Q: What does MACE-MPA-0 (machine-learned potential) give for CuGeNO in Pmmn, no. 59 (remark: doubtful: it relaxed to a cell whose proportions differ from the given one's by over 8%)?
A: The lowest q = 0 optical phonon frequency ν_opt (minus sign if imaginary) is 23.92 cm⁻¹.

Task: estimate the r2SCAN result for Ti2Be2Ga in P4/mbm.
Answer: theoretical density 4.73 g/cc, decomposition energy ΔE_d (compound minus competing phases) 13 meV/atom, cohesion energy 4.32 eV atom⁻¹ and D(E_F) 0.41 per eV per atom

Q: What does r2SCAN give for LaPt2ZnGa2 in P-3m1?
A: The real part of the relative permittivity at 633 nm is -2.5 and the ε″(633 nm) is 14.

Task: estimate the r²SCAN+D3(BJ) result for KrF3 in P2_1/c, no. 14 (at 1 GPa).
Answer: cell volume per atom 15 A^3/atom